[r2SCAN+rVV10] I4₁/amd yttrium disilicide (001)/I4̄2m silver zinc tin sulfide (001) interface: closest atomic contact across the interface = 2.47 Å, interface dipole = -0.33 eV
[r2SCAN meta-GGA] scandium niobium silicide Sc₂NbSi₂ [P4/mbm, tetragonal]: electron occupation of the 3d subshell per scandium atom = 1.9, band center ε_3d − E_F of occupied Sc states = -1.76 eV, electron occupation of the 4d subshell per niobium atom = 4.3, band center ε_4d − E_F of occupied Nb states = -1.55 eV, electron occupation of the 3p subshell per silicon atom = 3.1, band center ε_3p − E_F of occupied Si states = -2.72 eV
[PBEsol+SOC] Rh₂NiAl intermetallic [P4/mmm, tetragonal]: DOS within ~0.2 eV of E_F = 0.976 states/eV per atom
[HSE06 hybrid DFT] SrLiAsS₃ [P2₁/c, monoclinic]: calculated E_gap = 2.62 eV
[r2SCAN meta-GGA] tantalum cobalt boride TaCo₂B₂ [C2/m, monoclinic], (311) facet: E_vac − E_F = 4.54 eV
[r2SCAN+rVV10] Ca5Sb3 [P63/mcm]: D(E_F) with spin-orbit interaction = 0.09 per eV per atom
[r2SCAN meta-GGA] ordered Mg₀.₇₅Cd₀.₂₅O [Pmmm, orthorhombic]: effective electron mass in the c direction = 0.30 m_0, m_e* along b = 0.32 m_0, electron effective mass along [100] = 0.34 m_0
[r2SCAN + spin-orbit coupling] cesium tetrachloroaurate [C2/c, monoclinic], hole-type charge carriers: maximum power factor divided by relaxation time at room temperature = 13 ×10¹⁰ W/(m K² s), maximum power factor divided by relaxation time at 900 K = 17 ×10¹⁰ W/(m K² s)
[r2SCAN meta-GGA] Ca₃Au₄Al₄ intermetallic [Immm, orthorhombic]: electronic DOS at the Fermi energy = 0.42 per eV per atom
[r2SCAN+rVV10] Ba₄AsCl₅ [Immm, orthorhombic]: volume per atom = 35.8 Å³ per atom
[r2SCAN meta-GGA] CuBSeS [Cc, monoclinic], for T = 600 K: median free path of the heat carriers = 57 nm, median group speed of heat-conducting phonon modes = 3.2 km/s, median lifetime of heat-carrying phonons = 16 ps
[r2SCAN + spin-orbit coupling] C₁₃H₉Cu₂N₃O₄ [Pc, monoclinic]: spin-splitting energy ΔE (VB) = 5 meV, conduction-band spin splitting Δ_c = 0.00 meV
[r2SCAN + spin-orbit coupling] BaCaMgSbP [Cmc21], holes (remark: The undoped crystal's own electrons and holes change the coefficient by 10 μV/K or more up to 10¹⁸ per cm³ at 900 K, and the second set's often at heavier doping and lower temperature too. Those values hang on the gap, and on giving electrons and holes the same relaxation time. r2SCAN usually makes a gap too narrow. HSE06 gives these bands a gap of 1.19 eV): 600 K Seebeck coefficient when doped to 1e+18 carriers per cubic centimeter = 593 μV K⁻¹, 600 K Seebeck coefficient when doped to 1e+19 carriers per cubic centimeter = 395 μV K⁻¹, 600 K Seebeck coefficient when doped to 1e+20 carriers per cubic centimeter = 205 μV K⁻¹, 600 K Seebeck coefficient when doped to 1e+21 carriers per cubic centimeter = 73 μV K⁻¹
[HISS] Nb₅AlSn₂ intermetallic [C2/c, monoclinic] (remark: doubtful: the cells may differ in a second way, such as a distortion that only some of them made, so their differences needn't come from the stated change): DOS within ~0.4 eV of E_F = 0.415 states/eV per atom
[r2SCAN meta-GGA] RhNiCu₂ intermetallic [Pmm2, orthorhombic]: unit-cell parameter a = 2.603 Å, unit-cell parameter b = 3.555 Å, c-axis lattice parameter = 5.171 Å, ρ = 10.02 g/cm3, average nearest-neighbor distance ⟨d_NN⟩ = 2.521 Å, average bond length from Rh to its 12 closest atoms = 2.577 Å
[r2SCAN meta-GGA] SnGe2Si [I-42d] (remark: signs depend on the cell's orientation): electro-optic coefficient r63 = -0.44 pm/V, electro-optic coefficient r41 = -0.19 pm/V
[r2SCAN meta-GGA] monoclinic iron germanide: Fe phonon band center = 204 cm-1, Ge phonon band center = 159 cm-1
[r2SCAN + spin-orbit coupling] tungsten monohydride [P6₃/mmc, hexagonal] (remark: The undoped crystal's own electrons and holes change the coefficient by 10 μV/K or more up to 10²¹ per cm³ at 300 K, up to 10²¹ at 600 K and up to 10²¹ at 900 K, and the second set's often at heavier doping and lower temperature too. Those values hang on the overlap, and on giving electrons and holes the same relaxation time. r2SCAN can close a real gap): thermopower of the undoped material at room temperature assuming DOS-proportional scattering = 7 μV K⁻¹, thermopower of the undoped material at 600 K assuming DOS-proportional scattering = 5 μV K⁻¹, thermopower of the undoped material at 900 K assuming DOS-proportional scattering = -4 μV K⁻¹
[PBEsol+D3(BJ)] AuK₅O₂Te [P4/mmm, tetragonal]: conduction-band effective mass = 0.91 m_0
[GGA-PBEsol] Mn₃Al₅ intermetallic [I4/mmm, tetragonal]: resistivity at room temperature with current parallel to a = 28 μΩ-cm, electrical resistivity along the c axis at room temperature = 16 μΩ-cm
[GGA-PBEsol] Sc₅Pt₄Zn intermetallic [P4/mmm, tetragonal]: volume per atom = 17.4 Å³ per atom
[r2SCAN meta-GGA] In2AlP3 [Imm2], carriers: holes, per-atom: 0.05: r2SCAN-calculated critical temperature for superconductivity at a hole doping level of 0.05 per atom = 0.0 K, superconducting critical temperature T_c at a hole doping of 0.05 per atom (anisotropic theory, r2SCAN) = 0.0 K, λ (r2SCAN, 0.05 holes/atom) = 0.206, Allen–Dynes log-average phonon frequency (0.05 holes/atom, r2SCAN) = 18.3 meV
[r2SCAN+rVV10] potassium sodium copper bromide KNa₂CuBr₄ [Cmcm, orthorhombic]: ΔE_hull = 22 meV/atom, cohesive energy E_c = 3.12 eV atom⁻¹, ρ = 3.63 g/cm3
[r2SCAN meta-GGA] yttrium copper silicide Y₃Cu₂Si₄ [C2/m, monoclinic]: ħω_p (intraband, unscreened) = 3.42 eV, smallest eigenvalue of the unscreened plasma frequency tensor = 2.63 eV, first (lowest) plasmon energy = 15.39 eV, opaque-surface solar absorptance α_sol = 50 %, visible light transmittance of a 10 nm film = 29 %, width of the photon-energy range with hyperbolic dispersion = 0.00 eV